## FeLa$_2$Ba [R$\bar{3}$m]
PBEsol+DMFT results
maximum dynamically screened moment of a d shell in the paramagnetic state: 0.482 Bohr magnetons
largest instantaneous d-shell magnetic moment: 1.779 Bohr magnetons
quasiparticle mass renormalization: 1.241

## CdH$_{10}$C$_8$O$_{12}$ [P$\bar{1}$]
r2SCAN+rVV10 results
elastic modulus c$_{44}$: 19.9 GPa
elastic modulus c$_{55}$: 17.6 GPa
elastic modulus c$_{66}$: 32.0 GPa
elastic modulus c$_{14}$: -1.2 GPa
elastic modulus c$_{15}$: 7.1 GPa
elastic modulus c$_{16}$: -31.4 GPa

## C$_{22}$H$_{36}$N$_4$O$_8$ [P$\bar{1}$]
DFT-HSE06 results
calculated VBM–CBM gap: 4.90 eV

## Si$_2$GeSn [R$\bar{3}$m]
HISS results
remark: doubtful
calculated lowest direct bandgap: 0.669 eV

## TbAs(100) on La$_4$Ti$_3$O$_{12}$(0001)
r2SCAN+rVV10 results
remark: this method failed a lab check: work of separation
ideal work of separation (W$_{sep}$): 0.82 J/m²

## C8H14N2O7S2 [P2/c]
r2SCAN+rVV10 results
energy separation between the two highest valence bands: 0.00 eV

## PaRb$_5$O$_5$ [C2/c]
DFT-r2SCAN results
effective hole mass 8° away from the [10$\bar{1}$] direction: 1.7 m0
effective hole mass 19° away from the [101] direction: 7.0 m0
m$_h$* (∥ b): 17 m0

## AlMnLa$_3$S$_7$ [P6$_3$], spins ferromagnetic
vdW-DF results
magnetic moment: 0.42 μB/atom